| Compound | Symmetry | System | Theory | Remark | Result |
|---|---|---|---|---|---|
| Ag2HgSiS4 | Pmn21 | Ag vacancy | hybrid DFT (HSE06) | further charges may be stable | transition level above valence band (+1/-1) 0.10 eV; transition level below conduction band (+1/-1) 1.56 eV |
| CdPbI4 | C2/m | - | r2SCAN+rVV10 | - | nearest neighbours (Cd–I) 3.00 Å; nearest neighbours (Pb–I) 3.21 Å |
| Ca2Sn3O8 | C2/m | (001) surface, ending in O over O and 2 Sn, from the bulk band edges | hybrid DFT (HSE06) | - | surface electron affinity 3.90 eV |
| ordered RbBa0.5Sr0.5Br3 | P21/c | - | r2SCAN+rVV10 | - | energy above hull 50 meV/atom; cohesive energy 3.73 eV/atom; density 3.70 g/cm³ |
| Cr2SeS2 | Immm | - | DFT (r2SCAN) | - | distance to the next valence band of its spin 0.15 eV |
| Cu2HgSiTe2S2 | C2 | interstitial Ni | the study of a defect (r2SCAN, against HSE06's band edges) | - | defect's formation energy in mid-gap, under the growth that favours it 1.70 eV; interstitial's formation energy in mid-gap, from its element 1.03 eV |
| La2SiO5(100) [P21/c] covered by AlP(111)A [F-43m] | - | - | r2SCAN+rVV10 with HSE06 band edges | - | valence offset (film less substrate) 2.96 eV; conduction offset (film less substrate) -1.01 eV |
| CsHoZnSe3 | Cmcm | - | r2SCAN+rVV10 | - | elastic constant (C44) 11.0 GPa; elastic constant (C55) 25.5 GPa; elastic constant (C66) 17.9 GPa |
| SnGdS | P4/nmm | - | MACE-MPA-0 (machine-learned potential) | - | formation energy -1.08 eV/atom |
| Ca2Co5C4 | Fmmm | - | DFT (r2SCAN) | - | density 5.99 g/cm³ |
| AgAlS0.75Te1.25 | I-42d | disordered solid solution | r2SCAN+rVV10 | - | volume 26.4 Å³/atom |
| Ga2S3 | R-3m | (0001) surface plane, outermost layer S, subsurface Ga, from the bulk band edges | r2SCAN+rVV10 | - | surface electron affinity 6.23 eV |
| half-Heusler BiMgLi | - | - | r2SCAN+rVV10 | - | shear modulus 25.6 GPa; Young's modulus 62.0 GPa; Poisson ratio 0.21; density 5.19 g/cm³; hydrostatic bulk modulus 35.8 GPa; universal anisotropy index 0.14 |
| Ta4Hf2MgN8H2 | P-3m1 | - | DFT (r2SCAN) | - | magnetic moment 0.00 μB/atom |
| AuN2Te | P-1 | electrons in the conduction band | HSE06 + spin-orbit coupling | - | Seebeck coefficient at 300 K (doping 1e+18 per cm³) -628 μV/K; Seebeck coefficient at 300 K (doping 1e+19 per cm³) -430 μV/K; Seebeck coefficient at 300 K (doping 1e+20 per cm³) -235 μV/K; Seebeck coefficient at 300 K (doping 1e+21 per cm³) -71 μV/K |
| IrCo8Zr3 | R3m | - | DFT (r2SCAN) | - | resistivity times mean free path along worst axis 34.5 ×10⁻¹⁶ Ω m²; spin polarisation of current 65 % |
| Hf2CoAu | P21/m | (010) surface, 6.2 Å film | DFT (r2SCAN) | - | work function 3.99 eV |
| ordered Si0.75Ge0.25TeI | P1 | - | r2SCAN+D3(BJ) | - | formation energy -0.31 eV/atom |
| BiRbS2 | R-3m | electrons in the conduction band | HSE06 + spin-orbit coupling | - | Seebeck coefficient at 900 K (doping 1e+18 per cm³) -543 μV/K; Seebeck coefficient at 900 K (doping 1e+19 per cm³) -347 μV/K; Seebeck coefficient at 900 K (doping 1e+20 per cm³) -165 μV/K |
| BaNiAlSi2 | R3m | - | DFT (r2SCAN) | - | magnetic moment 0.00 μB/atom |
| Al4CuAg2Rh | P3m1 | - | DFT (r2SCAN) | - | lowest optical phonon at the zone centre (negative if imaginary) 47.81 cm⁻¹ |
| MgAsSe3 | R-3 | - | r2SCAN+rVV10 | - | calculated least direct gap slope with log volume -0.27 eV; hydrostatic bulk modulus 23.6 GPa |
| MnLaBa2Se5 | Cmc21 | - | r2SCAN+rVV10 | - | field gradient Vzz (La) 4.74 ×10²¹ V/m²; field gradient's asymmetry (La) 0.68; quadrupole coupling size (La) 23.6 MHz; highest NQR line (La) 4.81 MHz; field gradient Vzz (Mn) -5.26 ×10²¹ V/m²; field gradient's asymmetry (Mn) 0.79 |
| In4NSb3 | P3m1 | - | hybrid DFT (HSE06) | - | density of states within about 0.2 eV of the Fermi level 0.122 states/eV per atom |
| MgB2C2 | Pnnm | - | r2SCAN+rVV10 | - | shear modulus 129 GPa; Young's modulus 301 GPa |
| Rh4Sc3Y | R-3m | - | DFT (r2SCAN) | - | states at the Fermi level per eV per atom of its element (Y 4d) 0.23; states at the Fermi level per eV per atom of its element (Sc 3d) 0.24; states at the Fermi level per eV per atom of its element (Rh 4d) 0.27 |
| ordered Hg0.4Cd0.4Zn0.2Te | I-4m2 | (001) surface plane, outermost layer a half-occupied layer of Hg, subsurface Te and Hg, from the bulk band edges | hybrid DFT (HSE06) | - | surface ionization energy 5.18 eV |
| ordered In0.5Al0.5Sb | R3m | - | r2SCAN + spin-orbit coupling | The undoped crystal's own electrons and holes change the coefficient by 10 μV/K or more up to 10¹⁸ per cm³ at 900 K, and the second set's often at heavier doping and lower temperature too. Those values hang on the gap, and on giving electrons and holes the same relaxation time. r2SCAN usually makes a gap too narrow. HSE06 gives these bands a gap of 0.91 eV | undoped Seebeck coefficient with scattering by density of states (600 K) -205 μV/K; undoped Seebeck coefficient with scattering by density of states (900 K) -114 μV/K |
| Ca4BiSe2I | I4/mmm | - | DFT-LDA | - | lowest optical phonon at the zone centre (negative if imaginary) 60.18 cm⁻¹ |
| NbScF7 | Imma | - | HSE06+D3 | the magnetic order is undecided | largest atomic moment 0.44 μB; magnetisation 0.00 T; lead of parallel spins over the best other order 0.0 meV per magnetic atom |
| CoMgF6 | R-3 | absolute temperature 600 K | r2SCAN+U | - | frequency below which heat is carried in 100 nm grains (50%) 79 cm-1; frequency below which heat is carried in 100 nm grains (90%) 304 cm-1 |
| ZnMg2O3 | P-3m1 | - | DFT (r2SCAN) | - | bulk modulus 175 GPa |